DFT results

Formula & Functional & Result \\
\hline
In(101) grown on hexagonal MoTe2(0001) & r²SCAN+rVV10 & shortest film–substrate distance 3.35 Å; potential step due to the interface dipole -0.28 eV \\
NbAs(103) grown on ThSe2(001) & r²SCAN+rVV10 & shortest film–substrate distance 2.65 Å; potential step due to the interface dipole 0.35 eV \\
TiGe2(010) grown on FeP2(001), fit 4 & r²SCAN+rVV10 & shortest film–substrate distance 2.24 Å; potential step due to the interface dipole -0.354 eV \\
P63/mmc AuSn(10-11) on C2/m CuNbO3(110) & r²SCAN+rVV10 & shortest film–substrate distance 2.24 Å \\
Ag(111) grown on K3Bi(0001) & r²SCAN+rVV10 & shortest film–substrate distance 2.99 Å; potential step due to the interface dipole 2.61 eV \\
Fm-3m ZrN(100) on P4/nmm AgLaOS(001) & r²SCAN+rVV10 & shortest film–substrate distance 2.23 Å; potential step due to the interface dipole -1.88 eV \\
F-43m ZnSe(100) on F-43m GaAs(100), fit 2 & r²SCAN+rVV10 & shortest film–substrate distance 2.39 Å \\
Pd2Si(0001) grown on MgO2H2(0001) & r²SCAN+rVV10 & shortest film–substrate distance 2.56 Å; potential step due to the interface dipole 1.30 eV \\
TmAu(100) grown on Na2PtO2(001) & r²SCAN+rVV10 & shortest film–substrate distance 2.08 Å; potential step due to the interface dipole 2.01 eV \\
Al(111) grown on hexagonal MoS2(0001) & r²SCAN+rVV10 & shortest film–substrate distance 2.80 Å; potential step due to the interface dipole -0.671 eV \\
Sr2TiO4(001) grown on Cu3VSe4(100) & r²SCAN+rVV10 & shortest film–substrate distance 1.82 Å \\
Fd-3m TiW(100) [bcc (100)] on Fm-3m PbSe(100) & r²SCAN+rVV10 & shortest film–substrate distance 2.52 Å \\
V3B4(001) grown on As2Se3(010) & r²SCAN+rVV10 & shortest film–substrate distance 2.27 Å; potential step due to the interface dipole -0.66 eV \\
Fm-3m Al(111) on P-1 HfZrO4(101) [baddeleyite (-101)] & r²SCAN+rVV10 & shortest film–substrate distance 1.80 Å; potential step due to the interface dipole 0.867 eV \\
SiO2(101) (P4_12_12) grown on Sr4As2O(101), fit 2 & r²SCAN+rVV10 & shortest film–substrate distance 1.60 Å \\
HfSi(110) grown on Ag2ZnSnS4(001) & r²SCAN+rVV10 & shortest film–substrate distance 2.15 Å; potential step due to the interface dipole -0.58 eV \\
HfW2(100) grown on ZnGa2S4(100) & r²SCAN+rVV10 & shortest film–substrate distance 2.47 Å; potential step due to the interface dipole -1.47 eV \\
SrHg(100) grown on monoclinic HfO2(111) & r²SCAN+rVV10 & shortest film–substrate distance 2.37 Å; potential step due to the interface dipole -0.15 eV \\
InBi(001) grown on Ga2AsP(001) [zincblende (100)] & r²SCAN+rVV10 & shortest film–substrate distance 2.69 Å; potential step due to the interface dipole -0.26 eV \\
Ni3S2(10-11) grown on Mg3P2(110), fit 2 & r²SCAN+rVV10 & shortest film–substrate distance 2.19 Å; potential step due to the interface dipole 0.594 eV \\
Pt(111) grown on ferroelectric orthorhombic ZrO2(110) & r²SCAN+rVV10 & shortest film–substrate distance 2.05 Å; potential step due to the interface dipole 1.65 eV \\
Cmcm CaAg(111) on Fm-3m PbS(100) & r²SCAN+rVV10 & shortest film–substrate distance 2.60 Å \\
bcc W(110) grown on YPO4(100), fit 2 & r²SCAN+rVV10 & shortest film–substrate distance 2.11 Å; potential step due to the interface dipole 0.843 eV \\
V2AlC(0001) grown on Ar(100) & r²SCAN+rVV10 & shortest film–substrate distance 3.96 Å; potential step due to the interface dipole 0.20 eV \\